r2SCAN run on ZnCoBa2N (P4/mmm) finished: heat of formation = -0.3 eV/atom
r2SCAN with HSE06 band edges run on MgAs4 (P41212), S substituting for As, site 8b at 0.02 0.9 0.13 finished: zero-phonon line for hole capture in charge state 0 = 0.93 eV, d_FC (hole capture, initial charge state 0) = 0.47 eV, ⟨ħω⟩ (h⁺ capture, initial q = 0) = 16 meV, lower limit of the Huang-Rhys parameter for hole capture at q = 0 = 28.3, classical NMP hole-capture barrier (initial charge state 0) = 0.12 eV, free-to-bound emission peak (radiative hole capture, initial q = 0) = 0.47 eV
r2SCAN+rVV10 run on Bi4Te5S (Cm) finished: vibrational free energy at 50 K = 15 meV/atom, vibrational free energy at 100 K = 6 meV/atom, vibrational free energy at 200 K = -28 meV/atom, vibrational free energy at 298 K = -73 meV/atom, vibrational free energy at 600 K = -257 meV/atom, vibrational free energy at 1000 K = -560 meV/atom
r2SCAN+rVV10 run on C22H38O6 (P1) finished: effective mass of holes at 4° to the a-axis = 3.0 m₀, effective mass of holes at 4° to the ac-plane normal = 13 m₀
r2SCAN run on TiCrZnS4 (Imma), at 600 K finished: lattice component of thermal conductivity (κ_l) = 5.3 W/m-K, lattice thermal conductivity κ_l in the absence of isotopic disorder = 5.3 W/m-K, lattice thermal conductivity at a crystallite size of 100 nm = 3.1 W/m-K, thermal diffusivity of the lattice = 2.4 mm²/s, C_V/V = 2.19 MJ/(m³ K), heat-capacity-weighted anharmonic linewidth (% of frequency) = 2.7
r2SCAN run on LaCeNi2Ge4 (Amm2) finished: N(E_F) = 0.57 per eV per atom
r2SCAN run on Ni2GaGe2 (P-3m1) finished: volume per atom = 14 Å3/atom
r2SCAN run on IrTi (Cmmm) finished: heat of formation = -1.0 eV/atom
r2SCAN run on Sn5Si4C (Imm2) finished: lattice parameter along the a axis = 3.997 Å, lattice constant b = 4.048 Å, unit-cell parameter c = 29.97 Å, ρ = 4.916 g/cm^3, average nearest-neighbor distance ⟨d_NN⟩ = 2.469 Å
HSE06 run on Al2BP2As (I-4m2), -1% uniaxial strain along [100] finished: calculated direct band gap = 1.554 eV
r2SCAN+rVV10 run on MnNa2Te2 (Ibam) finished: ω_max = 221 1/cm, frequency of the uppermost LO branch as q → 0 = 221 1/cm, average phonon frequency ⟨ω⟩ = 120 1/cm, Debye temperature from the mean phonon frequency = 230 K, largest gap in the vibrational density of states (VDOS) = 0 1/cm, zero-point energy = 22.3 meV/atom
HSE06 run on Cu2LaMg (P63/mmc) finished: electronic density of states near the Fermi level (within about 0.2 eV) = 0.597 states/eV per atom